Simulation summary

At the GGA-PBEsol level, Ca<sub>4</sub>BiS<sub>2</sub>I (#139) (remark: doubtful) shows a mean electronic dielectric constant ε<sub>∞</sub> of 7.470 and a mean long-wavelength refractive index of 2.733.